Calculated properties

Q: What does DFT (r2SCAN) give for Cu2U3Se7 (P63)?
A: The atomisation energy per atom is 4.74 eV per atom, the volumetric mass density is 8.52 g/cc and the formation energy E_f calculated with spin–orbit coupling (SOC) is -1.247 eV per atom.

Q: What does DFT (r2SCAN) give for La5RhAu2N (Cmc21)?
A: The Au 5d electron count per atom (filled states) is 9.5, the normalized first moment of the occupied Au 5d projected density of states about EF is -4.88 eV, the N 2p electron count per atom (filled states) is 3.8 and the normalized first moment of the occupied N 2p projected density of states about EF is -3.20 eV.

Task: estimate the DFT (r2SCAN) result for Ca2Ir2Zn3 (C2/m).
Answer: unscreened Drude plasma energy 4.04 eV, smallest principal Drude plasma energy ħω_p 2.82 eV, lowest plasmon energy 11.59 eV, −ε1/ε2 at 633 nm 0.52, percentage of solar radiation absorbed by an opaque slab 40 % and daylight transmission at 10 nm thickness 37 %

Q: What does hybrid DFT (HSE06) give for In3GaP3As (Amm2) (+2% isotropic strain within the (001) plane)?
A: The calculated band gap is 1.01 eV.